- Y2Ir4GaSn3 (space group No. 115), 119Sn Mössbauer spectrum: r2SCAN meta-GGA average Mössbauer isomer shift (IS) referenced to CaSnO3 or SnO2 1.43 mm/s
- KBa2IrO4 (space group I4/mmm): r2SCAN meta-GGA electric field gradient Vzz at K 6.19 ×10²¹ V/m², K quadrupolar asymmetry parameter ηQ 0.02, magnitude of the K quadrupole coupling constant 9.03 MHz, K NQR frequency ν_NQR (highest line) 4.51 MHz, electric field gradient Vzz at Ba -5.94 ×10²¹ V/m², Ba quadrupolar asymmetry parameter ηQ 0.65
- NiAs-type BaO (space group P63/mmc), -1% biaxial strain in the (10-10) plane: rigid-ion Morse (force field) average volume per atom 20.7 Å3/atom
- Na3CeI6 (space group No. 5): r2SCAN+U shortest Ce–I distance 3.16 Å, shortest Na–I distance 3.20 Å
- Ni3Zn (space group No. 59): r2SCAN meta-GGA imaginary part of the dielectric constant due to interband transitions at 0.5 eV 72, imaginary part of the dielectric constant due to interband transitions at 0.75 eV 53, imaginary part of the dielectric constant due to interband transitions at 1 eV 46, imaginary part of the dielectric constant due to interband transitions at 1.25 eV 35, imaginary part of the dielectric constant due to interband transitions at 1.5 eV 28, imaginary part of the dielectric constant due to interband transitions at 2 eV 18
- NaAg2SnCl8 (space group No. 10): r2SCAN+rVV10 shifted to the HSE06 gap calculated offset of the absorption onset above the band gap 0.13 eV, direct absorption onset at α = 10 μm⁻¹ 0.50 eV, linear absorption coefficient (direct transitions, 589 nm) 11 per μm, ideal solar cell efficiency η (thickness L = 0.5 μm, direct absorption) 5.5 %
- Ag4Mn3PdO6 (space group No. 12): r2SCAN meta-GGA net magnetization 0.00 Bohr magnetons per atom
- CuAl (space group No. 221): RPA@r2SCAN E_f -0.12 eV per atom [experiment: CuAl (C2/m): formation enthalpy -9.8 kcal/mol, or -0.212 eV/atom (298 K)]
- Cd5ZnSSe5 (space group P3m1), -2% biaxial strain in the (0001) plane: evGW@r2SCAN calculated Eg^dir 1.692 eV
- a-ITO (In:Sn = 91:9): r2SCAN meta-GGA (remark: a learned potential made the glass) static k value 15.5
- stannite Cu2HgSnSe4, electrons: r2SCAN+SOC (remark: The undoped crystal's own electrons and holes change the coefficient by 10 μV/K or more up to 10¹⁸ per cm³ at 300 K, up to 10¹⁹ at 600 K and up to 10²⁰ at 900 K, and the second set's often at heavier doping and lower temperature too. Those values hang on the gap, and on giving electrons and holes the same relaxation time. r2SCAN can close a real gap) Seebeck coefficient α for a doping density of 1e+18/cm³ at 600 K -78 μV K⁻¹, Seebeck coefficient α for a doping density of 1e+19/cm³ at 600 K -105 μV K⁻¹, Seebeck coefficient α for a doping density of 1e+20/cm³ at 600 K -104 μV K⁻¹
- LaIrAs2 (space group No. 166), point defect As(Ir)^{0}, 32-atom host supercell: HSE06 hybrid DFT calculated gap between the highest occupied and lowest unoccupied levels 0.056 eV
- hexagonal LiZnSb (space group P63mc): r2SCAN meta-GGA dω_max/dP 5.7 cm-1/GPa, Gruneisen parameter of the highest phonon mode 1.12, smallest Gruneisen parameter of phonon modes at 50 cm-1 and above 0.5, bulk modulus 51 GPa
- CaSi3 (space group No. 139), (001)-oriented surface, a half-occupied layer of Ca termination above Ca: r2SCAN meta-GGA mean tensile surface stress (τ11 + τ22)/2 0.4 N/m
- ordered CdSn0.5Si0.5Bi2 (space group No. 82): GGA-PBEsol bulk modulus B 39 GPa
- D019 Ti3Ga: r2SCAN meta-GGA relative increase in electrical resistivity with temperature at 300 K 0.38 % per K, 77 K resistivity 5.6 micro-ohm cm, lowest 8 nm nanowire resistivity among the three axes at 300 K 39 micro-ohm cm, current-weighted electron mean free path at 300 K 5.0 nm, Drude lifetime τD at T = 300 K 15 fs, electronic thermal conductivity from the Wiedemann–Franz law at 300 K 14 W m⁻¹ K⁻¹
- GdFe2AsN (space group No. 63): r2SCAN meta-GGA average Bader charge of Gd 1.75 e, average Bader charge of Fe 0.50 e, average Bader charge of As -1.10 e, average Bader charge of N -1.66 e
- Sc2W3O12 (space group Pbcn), electrons: HSE06 hybrid DFT Seebeck coefficient α for a doping density of 1e+18/cm³ at 600 K -687 μV K⁻¹, Seebeck coefficient α for a doping density of 1e+19/cm³ at 600 K -489 μV K⁻¹, Seebeck coefficient α for a doping density of 1e+20/cm³ at 600 K -292 μV K⁻¹, Seebeck coefficient α for a doping density of 1e+21/cm³ at 600 K -110 μV K⁻¹
- La2RuPN (space group No. 129): r2SCAN meta-GGA bulk modulus B 100 GPa
- Cs2SrI4 (space group No. 12): r2SCAN+rVV10 E(VB) − E(VB−1) 0.20 eV
- cubic double perovskite Ba2ZnWO6, +2.4% equibiaxial strain in (110): r2SCAN+SOC strain energy 12.16 meV atom⁻¹, mean biaxial stress (tension positive) 5.830 GPa
- Rb2KScBr6 (space group No. 14): HSE06 hybrid DFT calculated minimum direct band gap 4.89 eV, calculated Eg^SOC 4.75 eV
- BaHfN2 (space group P4/nmm): PET-OMat-S (machine-learned potential) average κL at 300 K 3.942 W m⁻¹ K⁻¹, in-plane (⊥ c) lattice thermal conductivity at 300 K 4.701 W m⁻¹ K⁻¹, κph ∥ c at 300 K 2.423 W m⁻¹ K⁻¹, mean phonon thermal conductivity κph at 300 K, excluding phonon-isotope scattering 3.951 W m⁻¹ K⁻¹
- BaCO3 (space group No. 160): r2SCAN meta-GGA shortest C–O distance 1.29 Å, shortest Ba–O distance 2.74 Å